Simulation summary

Sr3CdIn2 [P4/mmm] was studied in r2SCAN meta-GGA, where its unit cell volume equals 200.2 Å³ and its number of formula units Z equals 1. Within r2SCAN meta-GGA, monoclinic AlCd$_{2}$O$_{6}$Sb [P2$_{1}$/c, #14] is found to have a unit cell volume (20 atoms) of 217.4 Å³ and a volume per atom of 10.87 Å³. Within PET-MAD-S 1.6+D3(BJ) (machine-learned potential), alpha-PtO2 [P-3m1] is found to have a unit cell volume of 34.35 Å³ and a number of atoms in the cell of 3. Within r2SCAN meta-GGA, tetragonal MgSTe$_{4}$Zn$_{4}$ [I$\bar{4}$, #82] is found to have a unit cell volume of 548.6 Å³ and a number of formula units Z of 2. Within DFT (PBEsol), gamma titanium monoaluminide is found to have a unit cell volume (Z = 1) of 31.83 Å³ and a volume per atom of 15.92 Å³. rhombohedral barium copper silicide BaCu$_{2}$Si [R3m, #160] was studied in r2SCAN meta-GGA, where its unit cell volume (hexagonal axes) equals 259.5 Å³ and its number of atoms in the cell equals 12. gray tin (elemental tin) was studied in SG4, where its unit cell volume equals 278.3 Å³ and its number of atoms in the cell equals 8. Within r²SCANh, hexagonal Li2O2 [P63/mmc] is found to have a unit cell volume (Z = 2) of 63.12 Å³. tetragonal MgNOSc [P4/mmm, #123] was studied in vdW-DF3-opt1, where its unit cell volume equals 41.98 Å³ and its number of formula units Z equals 1. Within MACE-MPA-0 (machine-learned potential), rhombohedral GaSb$_{3}$Te$_{4}$Y$_{8}$ [R$\bar{3}$m, #166] is found to have a unit cell volume (hexagonal axes) of 1417 Å³ and a number of formula units Z of 3. rhombohedral Fe$_{2}$H$_{9}$N$_{5}$ [R32, #155] was studied in r2SCAN meta-GGA, where its unit cell volume (hexagonal axes) equals 451.7 Å³, its number of formula units Z equals 3 and its volume per atom equals 9.410 Å³. CaAl2Ge2 [P-3m1] was studied in DFT (PBE), where its unit cell volume (5 atoms) equals 109.6 Å³ and its volume per atom equals 21.93 Å³.